DFT results

HSE06+SOC predicts that electrons in Bi3CuS5 in C2/m has a Seebeck coefficient at 900 K and a carrier concentration of 1e+18 cm⁻³ of -59 uV/K, a Seebeck coefficient at 900 K and a carrier concentration of 1e+19 cm⁻³ of -171 uV/K, a Seebeck coefficient at 900 K and a carrier concentration of 1e+20 cm⁻³ of -162 uV/K and a Seebeck coefficient at 900 K and a carrier concentration of 1e+21 cm⁻³ of -51 uV/K.
r2SCAN+SOC gives n-type carriers in OsGe₂ in C2/m, no. 12 (remark: The undoped crystal's own electrons and holes change the coefficient by 10 μV/K or more up to 10²⁰ per cm³ at 300 K, up to 10²⁰ at 600 K and up to 10²¹ at 900 K, and the second set's often at heavier doping and lower temperature too. Those values, of which some even have their sign reversed, hang on the overlap, and on giving electrons and holes the same relaxation time. HSE06 gives these bands a gap of 0.22 eV) a Seebeck coefficient at 900 K and a carrier concentration of 1e+18 cm⁻³ of 40 uV/K, a Seebeck coefficient at 900 K and a carrier concentration of 1e+19 cm⁻³ of 38 uV/K, a Seebeck coefficient at 900 K and a carrier concentration of 1e+20 cm⁻³ of 19 uV/K and a Seebeck coefficient at 900 K and a carrier concentration of 1e+21 cm⁻³ of -95 uV/K.
r2SCAN+SOC predicts that n-type carriers in Al₂BaAs₂ in P2₁/c, no. 14 has a Seebeck coefficient at 900 K and a carrier concentration of 1e+18 cm⁻³ of -679 uV/K, a Seebeck coefficient at 900 K and a carrier concentration of 1e+19 cm⁻³ of -490 uV/K, a Seebeck coefficient at 900 K and a carrier concentration of 1e+20 cm⁻³ of -295 uV/K and a Seebeck coefficient at 900 K and a carrier concentration of 1e+21 cm⁻³ of -123 uV/K.
r2SCAN+SOC predicts that n-type carriers in InAgTeSe in Cc, no. 9 (remark: The undoped crystal's own electrons and holes change the coefficient by 10 μV/K or more up to 10¹⁸ per cm³ at 900 K, and the second set's often at heavier doping and lower temperature too. Those values hang on the gap, and on giving electrons and holes the same relaxation time. r2SCAN usually makes a gap too narrow. HSE06 gives these bands a gap of 0.81 eV) has a Seebeck coefficient at 900 K and a carrier concentration of 1e+18 cm⁻³ of -203 uV/K and a Seebeck coefficient at 900 K and a carrier concentration of 1e+19 cm⁻³ of -147 uV/K.